Formula  Symmetry  Case  Functional  Remark  Result
AgZr₂Se₄  No. 227  -  r2SCAN+rVV10  -  ⟨q_Bader⟩(Ag) 0.37 e; ⟨q_Bader⟩(Zr) 1.95 e; ⟨q_Bader⟩(Se) -1.07 e
KPr(SO4)2  P-1  neutral S vacancy, site 2i at 0.28 0.8 0.95, S-rich  r²SCAN  -  net magnetic moment change without the 4f contribution 0.0 μB
monoclinic SiP₂O₇  -  -  r2SCAN + spin-orbit coupling  -  r²SCAN energy gap with spin-orbit interaction 7.01 eV
Cs₂Cu₂HgCl₆  No. 12  -  r2SCAN+rVV10  -  energy above the convex hull 32 meV/atom; cohesive energy 3.01 eV per atom; theoretical density 4.40 g/cm^3; ΔE_f with SOC -1.332 eV per atom
Mg2P2Se6  R-3  -  diffusion Monte Carlo on cohesion (with LDA's fixed nodes, against r2SCAN+rVV10)  -  cohesive energy correction ΔE_coh from diffusion quantum Monte Carlo -0.15 eV per atom
ScCoAl3  Pnma  -  r²SCAN  -  second-order elastic constant C44 82.4 GPa; second-order elastic constant C55 31.3 GPa; second-order elastic constant C66 79.3 GPa
Cs₂CrF₆  No. 225  -  r2SCAN+U  without LO-TO splitting  maximum zone-center phonon frequency (no LO-TO splitting) 600 1/cm
BaMg₅Bi₄  No. 164  bismuth self-interstitial (Biᵢ)  r2SCAN+rVV10 with HSE06 band edges  -  no. of unpaired e⁻ (charge +1) 0.00; no. of unpaired e⁻ (charge 0) 1
quadruple perovskite SrCu₃Ti₄O₁₂  -  -  r2SCAN+U  -  electric field gradient asymmetry η at the titanium nucleus 0.00; modulus of the titanium nuclear quadrupole coupling e²Qq/h 1.47 MHz; frequency of the uppermost Ti NQR line 0.315 MHz; V_zz at the O nucleus -3.70 ×10²¹ V/m²; electric field gradient asymmetry η at the oxygen nucleus 0.62; modulus of the oxygen nuclear quadrupole coupling e²Qq/h 2.29 MHz
TiPdZn  No. 194  -  r²SCAN  -  Ti 3d projected DOS at the Fermi level (states/eV per Ti atom) 0.92; Pd 4d projected DOS at the Fermi level (states/eV per Pd atom) 0.17; Zn 3d projected DOS at the Fermi level (states/eV per Zn atom) 0.008
AcSF  No. 129  sulfur-on-fluorine antisite defect (SF)  DD-RSH-CAM  further charges may be stable  (3+/1+) charge transition level above the VBM 0.64 eV; (3+/1+) charge transition level below the CBM 2.93 eV; (1+/1−) charge transition level above the VBM 1.68 eV; (1+/1−) charge transition level below the CBM 1.90 eV
Si₅CGe₄  No. 119  -  vdW-DF3-opt2  -  calculated band-gap energy 0.00 eV
Tl₂₄Hg₇BeBr₄₀  No. 119  (101) facet  r²SCAN  perhaps lowered by a distortion  surface energy per unit area 0.15 J/m^2
V2CP MAX phase  P63/mmc  -  r²SCAN  -  V_zz at the P nucleus -3.34 ×10²¹ V/m²; electric field gradient asymmetry η at the phosphorus nucleus 0.00
HgCrBr₃  No. 148  -  r2SCAN+U+rVV10  -  abs(m_spin) on Cr (SOC) 2.93 μB; net spin magnetisation including spin-orbit coupling 3.00 μB per formula unit
La₂AuAl₆Si₄  No. 166  -  r²SCAN  -  n(Al 3p) per atom summed over filled states 2.0; centre of gravity of the occupied Al 3p states with respect to the Fermi energy -4.45 eV; n(Si 3p) per atom summed over filled states 3.1; centre of gravity of the occupied Si 3p states with respect to the Fermi energy -3.18 eV
In₄Se₂S  No. 58  -  r2SCAN+rVV10  -  theoretical density 5.71 g/cm^3; formation energy ΔE_cp relative to the most competing phases 19 meV/atom; cohesive energy 3.28 eV per atom
RbCu₃S₂  No. 12  electron transport  r2SCAN + spin-orbit coupling  The undoped crystal's own electrons and holes change the coefficient by 10 μV/K or more up to 10¹⁸ per cm³ at 900 K, and the second set's often at heavier doping and lower temperature too. Those values hang on the gap, and on giving electrons and holes the same relaxation time. r2SCAN usually makes a gap too narrow. HSE06 gives these bands a gap of 1.54 eV  900 K Seebeck coefficient when doped to 1e+18 carriers per cubic centimeter -357 μV/K; 900 K Seebeck coefficient when doped to 1e+19 carriers per cubic centimeter -297 μV/K; 900 K Seebeck coefficient when doped to 1e+20 carriers per cubic centimeter -137 μV/K
C₂₄H₂₀N₆O₂  No. 2  -  r2SCAN+rVV10  -  electron effective mass m* 7.20 m_e
GaP  -  hydrogen–oxygen complex (Hᵢ–O_P)  r²SCAN  -  E_bind (O_P¹⁺ + Hᵢ¹⁺ ⇌ (O_P-Hᵢ)²⁺, positive means attraction) 0.49 eV; E_bind (O_P¹⁺ + Hᵢ¹⁻ ⇌ (O_P-Hᵢ)⁰, positive means attraction) 2.03 eV
double perovskite Sr₂CuOsO₆  -  -  r²SCAN  -  enthalpy of formation -1.97 eV per atom
CrCoNiGa  F-43m  -  r²SCAN  -  n(Cr 3d) per atom summed over filled states 5.1; centre of gravity of the occupied Cr 3d states with respect to the Fermi energy -1.83 eV; n(Co 3d) per atom summed over filled states 7.9; centre of gravity of the occupied Co 3d states with respect to the Fermi energy -2.05 eV; n(Ni 3d) per atom summed over filled states 8.8; centre of gravity of the occupied Ni 3d states with respect to the Fermi energy -2.40 eV
CuNiRhO₄  No. 74  -  r2SCAN+U  -  n(Cu 3d) per atom summed over filled states 9.3; centre of gravity of the occupied Cu 3d states with respect to the Fermi energy -3.47 eV; n(Ni 3d) per atom summed over filled states 8.2; centre of gravity of the occupied Ni 3d states with respect to the Fermi energy -3.38 eV; n(Rh 4d) per atom summed over filled states 7.0; centre of gravity of the occupied Rh 4d states with respect to the Fermi energy -3.15 eV
NaZnUN₃  No. 11  -  HSE06  -  calculated smallest direct gap 2.35 eV; bandgap calculated with spin–orbit coupling (SOC) 2.16 eV; calculated smallest same-k valence-to-conduction gap with SOC 2.21 eV
LaZnAl  No. 62  -  r²SCAN  -  La 5d projected DOS at the Fermi level (states/eV per La atom) 0.53; La 4f projected DOS at the Fermi level (states/eV per La atom) 0.054; Zn 3d projected DOS at the Fermi level (states/eV per Zn atom) 0.009; Al 3p projected DOS at the Fermi level (states/eV per Al atom) 0.15
Pt₆SbS₁₁  No. 10  temperature: 300  r²SCAN  -  lattice thermal conductivity κ_L in the c direction at 300 K from the phonon BTE with the r2SCAN functional 3.72 W m-1 K-1
Ca₂AlMoO₆  No. 14  -  r2SCAN+U  -  molybdenum site moment 0.53 μB
LiTa6C6F2  P-4m2  -  r²SCAN  -  shear modulus μ 124 GPa; modulus of elasticity 312 GPa
BaCaSi  No. 62  -  r²SCAN  -  shear modulus μ 20 GPa; modulus of elasticity 51 GPa
FrGaO₂  No. 46  -  r2SCAN shifted to the HSE06 gap  -  a-axis refractive index at 589 nm 1.86; refractive index at 589 nm for light polarized along b 1.87; refractive index n_c at 589 nm 1.87
Ga₂SnSb  No. 122  -  r2SCAN+rVV10  -  ⟨q_Bader⟩(Ga) 0.15 e; ⟨q_Bader⟩(Sn) 0.02 e; ⟨q_Bader⟩(Sb) -0.31 e
Hf₂Pd₃Zn₂  No. 12  -  r²SCAN  -  n(Hf 5d) per atom summed over filled states 3.0; centre of gravity of the occupied Hf 5d states with respect to the Fermi energy -2.96 eV; n(Pd 4d) per atom summed over filled states 9.2; centre of gravity of the occupied Pd 4d states with respect to the Fermi energy -4.01 eV; n(Zn 3d) per atom summed over filled states 10; centre of gravity of the occupied Zn 3d states with respect to the Fermi energy -7.67 eV